We ran HSEsol on chalcopyrite SnMgSb2 and found that its calculated smallest valence-to-conduction band separation at the same k-point is 1.05 eV, its volumetric mass density is 4.76 g/cm³ and its formation energy ΔEcp relative to the most competing phases is 22 meV atom⁻¹.
When 1T-titanium disulfide is calculated with r²SCAN, the calculated smallest valence-to-conduction band separation at the same k-point is 0.64 eV.
When magnesium aluminate (P3m1, trigonal) is calculated with HSE, the calculated smallest valence-to-conduction band separation at the same k-point is 6.49 eV and the calculated band gap including spin-orbit coupling is 6.48 eV.
We ran HSE on Mn3Cr3Sb2O16 (Cm) and found that its calculated smallest valence-to-conduction band separation at the same k-point is 1.18 eV and its calculated band gap including spin-orbit coupling is 0.95 eV.
We ran HSE on V2MnBaO8 (P-3, trigonal) and found that its calculated smallest valence-to-conduction band separation at the same k-point is 3.77 eV.
We ran HSE on C6H6AgClN4O4 (P-1, triclinic) and found that its calculated smallest valence-to-conduction band separation at the same k-point is 4.86 eV and its calculated band gap including spin-orbit coupling is 4.73 eV.
We ran HSE on HfIn2F6 (P-3m1, trigonal) and found that its calculated smallest valence-to-conduction band separation at the same k-point is 2.80 eV, its calculated band gap including spin-orbit coupling is 1.61 eV and its calculated min. direct gap (incl. SOC) is 2.66 eV.
When VNbBa2S6 (C2/m, monoclinic) is calculated with HSE, the calculated smallest valence-to-conduction band separation at the same k-point is 1.11 eV.
We ran HSE on ZrTeSe2 (P21/m, monoclinic) and found that its calculated smallest valence-to-conduction band separation at the same k-point is 0.50 eV, its calculated band gap including spin-orbit coupling is 0.29 eV and its calculated min. direct gap (incl. SOC) is 0.51 eV.
We ran HSE on Ag2TiTeO6 (R3) and found that its calculated smallest valence-to-conduction band separation at the same k-point is 2.48 eV, its calculated band gap including spin-orbit coupling is 2.41 eV and its calculated min. direct gap (incl. SOC) is 2.44 eV.
When C12H15ClN4O3 (P-1, triclinic) is calculated with HSE, the calculated smallest valence-to-conduction band separation at the same k-point is 2.65 eV and the calculated band gap including spin-orbit coupling is 2.65 eV.
We ran r2SCAN+U on Cr2Ba2CsF11 (I4/mmm, tetragonal) and found that its calculated smallest valence-to-conduction band separation at the same k-point is 4.15 eV.
We ran HSE on ZnBaOSe (Cmcm, orthorhombic) and found that its calculated smallest valence-to-conduction band separation at the same k-point is 3.01 eV.
When SnSr2S4 (Cmmm, orthorhombic) is calculated with r2SCAN+rVV10, the calculated smallest valence-to-conduction band separation at the same k-point is 1.21 eV and the calculated band gap including spin-orbit coupling is 1.21 eV.
When ZnB2S4O16 (P21/c, monoclinic) is calculated with r²SCAN, the calculated smallest valence-to-conduction band separation at the same k-point is 6.15 eV.
When C7H8Cl3N4ORe (P-1) is calculated with HSE, the calculated smallest valence-to-conduction band separation at the same k-point is 2.59 eV, the calculated band gap including spin-orbit coupling is 2.52 eV and the calculated min. direct gap (incl. SOC) is 2.57 eV.
When Li2SiTe3 (Cc, monoclinic) is calculated with HSE, the calculated smallest valence-to-conduction band separation at the same k-point is 2.50 eV, the calculated band gap including spin-orbit coupling is 2.07 eV, the volumetric mass density is 3.97 g/cm³ and the formation energy ΔEcp relative to the most competing phases is 11 meV atom⁻¹.
When C16H10 (P21/c, monoclinic) is calculated with HSE, the calculated smallest valence-to-conduction band separation at the same k-point is 2.99 eV and the calculated band gap including spin-orbit coupling is 2.96 eV.
We ran r2SCANh on strontium gallium tantalate (I4/m, tetragonal) and found that its calculated smallest valence-to-conduction band separation at the same k-point is 5.50 eV, its volumetric mass density is 7.12 g/cm³ and its formation energy ΔEcp relative to the most competing phases is -37 meV atom⁻¹.
When OsNbSb (F-43m, cubic) is calculated with HSE, the calculated smallest valence-to-conduction band separation at the same k-point is 2.25 eV, the calculated band gap including spin-orbit coupling is 0.89 eV and the calculated min. direct gap (incl. SOC) is 2.20 eV.
We ran HSE on PtBa2RbO4 (I4/mmm, tetragonal) and found that its calculated smallest valence-to-conduction band separation at the same k-point is 1.63 eV.
When CrAlLa2O6 (C2/m, monoclinic) is calculated with HSE, the calculated smallest valence-to-conduction band separation at the same k-point is 4.77 eV.
We ran HSE on Ni2HgK3F9 (P-3m1, trigonal) and found that its calculated smallest valence-to-conduction band separation at the same k-point is 4.54 eV and its calculated band gap including spin-orbit coupling is 4.45 eV.
When LaTeBr (Pnma, orthorhombic) is calculated with HSE, the calculated smallest valence-to-conduction band separation at the same k-point is 1.33 eV, the calculated band gap including spin-orbit coupling is 1.10 eV and the calculated min. direct gap (incl. SOC) is 1.10 eV.
When NiNaRbP2 (Cmcm, orthorhombic) is calculated with r²SCAN, the calculated smallest valence-to-conduction band separation at the same k-point is 0.89 eV.
We ran HSE on KTlZrS3 (P21/m) and found that its calculated smallest valence-to-conduction band separation at the same k-point is 1.77 eV, its calculated band gap including spin-orbit coupling is 1.68 eV and its calculated min. direct gap (incl. SOC) is 1.76 eV.
When ThRb2Br2Cl4 (I4/mmm, tetragonal) is calculated with HSE, the calculated smallest valence-to-conduction band separation at the same k-point is 5.77 eV, the calculated band gap including spin-orbit coupling is 5.60 eV and the calculated min. direct gap (incl. SOC) is 5.60 eV.
We ran HSE06+D3 on CdSr2As2 (Cmc21, orthorhombic) and found that its calculated smallest valence-to-conduction band separation at the same k-point is 1.40 eV, its volumetric mass density is 5.34 g/cm³ and its formation energy ΔEcp relative to the most competing phases is -57 meV atom⁻¹.
We ran HSE on silver indium diphosphate (P21/c, monoclinic) and found that its calculated smallest valence-to-conduction band separation at the same k-point is 4.49 eV and its calculated band gap including spin-orbit coupling is 4.43 eV.
We ran HSE on CaThV2O8 (I-4m2) and found that its calculated smallest valence-to-conduction band separation at the same k-point is 4.56 eV, its calculated band gap including spin-orbit coupling is 4.57 eV and its calculated min. direct gap (incl. SOC) is 4.57 eV.
We ran HSE on Ba2CaTeO6 (Fm-3m) and found that its calculated smallest valence-to-conduction band separation at the same k-point is 5.22 eV.
We ran HSE on VLiCs2I6 (C2/m, monoclinic) and found that its calculated smallest valence-to-conduction band separation at the same k-point is 1.85 eV and its calculated band gap including spin-orbit coupling is 1.77 eV.